| Crystal | Symmetry | Functional | Result |
|---|---|---|---|
| Nb2CCl2 MXene | P-3m1 | r2SCAN+rVV10 | unit cell volume 82.80 Å³; number of atoms in the cell 5 |
| Mo3Sb2 | R-3m | GGA-PBE | volume of the unit cell (hexagonal axes) 592.8 Å³; number of formula units Z 6 |
| CsTlBr3 | Pm-3m | RPBE | cell volume V (5 atoms) 219.8 Å³ |
| C2/c ferrous metasilicate clinopyroxene | - | r2SCAN+U | unit cell volume (40 atoms) 446.4 Å³ |
| MnFe2Co2Ni7 | Pmmm | MACE-MPA-0 (machine-learned potential) | volume of the unit cell 135.2 Å³; number of formula units Z 1 |
| La2NiCuAs2 | P-6m2 | r2SCAN+rVV10 | volume of the unit cell (6 atoms) 125.0 Å³ |
| RhPtCu2Al2 | Fmm2 | PET-OMAD-S (machine-learned potential) | unit-cell volume (Z = 4) 335.0 Å³ |
| ordered Zr0.5Ti0.5O2 | Pnc2 | GGA-PBE | volume of the conventional unit cell 139.9 Å³; number of atoms in the cell 12 |